Simulation summary

Task: estimate the DFT (r2SCAN) result for La$_6$Mg$_4$Pd$_{13}$ (No. 229).
Answer: principal component of the electric field gradient at the lanthanum site 6.68 ×10²¹ V/m², asymmetry parameter of the electric field gradient at La 0.00, magnitude of the La quadrupole coupling constant 33.3 MHz, highest nuclear quadrupole resonance frequency of lanthanum 7.13 MHz, principal component of the electric field gradient at the magnesium site 2.31 ×10²¹ V/m² and asymmetry parameter of the electric field gradient at Mg 0.00

Task: estimate the r2SCAN+SOC result for InBSb$_2$ (No. 160).
Answer: E$_{form}$ 0.32 eV/atom

Task: estimate the DFT (r2SCAN) result for the (100) facet of Bi$_2$(SeO$_3$)$_3$ (bismuth selenite) (No. 14) (O-terminated, with Se beneath).
Answer: specific surface energy 0.23 J m-2

Task: estimate the DFT (r2SCAN) result for K$_2$Zn$_2$Si$_8$O$_{19}$ (No. 5).
Answer: conduction-band density-of-states effective mass 0.54 m₀, N$_C$ (300 K) 1e+19 per cm³, energy separation between the two lowest conduction bands 1.36 eV, effective hole mass 11 m₀, DOS effective mass m*$_{DOS}$ (holes) 15 m₀ and valence-band effective DOS at 300 K 1.4e+21 per cm³

Q: What does r2SCAN+rVV10 give for La$_4$Sb$_2$TeS (No. 74)?
A: The Fermi-level DOS projected onto La 5d orbitals (per eV per La atom) is 0.58, the Fermi-level DOS projected onto La 4f orbitals (per eV per La atom) is 0.11, the Fermi-level DOS projected onto Sb 5s orbitals (per eV per Sb atom) is 0.002, the Fermi-level DOS projected onto Sb 5p orbitals (per eV per Sb atom) is 0.090, the Fermi-level DOS projected onto Te 5s orbitals (per eV per Te atom) is 0.004 and the Fermi-level DOS projected onto Te 5p orbitals (per eV per Te atom) is 0.059.

Q: What does PBEsol+DMFT give for CaFeBiHfO6 (R3) (remark: not the ground state)?
A: The long-time d-shell moment in the paramagnet (maximum over sites) is 4.728 μB and the largest equal-time local magnetic moment of any d shell is 4.753 μB.

Task: estimate the r2SCAN with HSE06 band edges result for antisite silicon on the copper sublattice (Si$_\text{Cu}$) in Cu$_2$HgSiS$_4$ (No. 31) (under the most favorable growth conditions for the defect) (remark: further charges may be stable).
Answer: energy of defect formation with the Fermi level at the gap centre 2.66 eV

Task: estimate the r2SCAN+U result for sigma-nickel(II) pyrophosphate.
Answer: average Bader volume of Ni 9.3 Å³, average Bader volume of P 2.6 Å³ and average Bader volume of O 12.9 Å³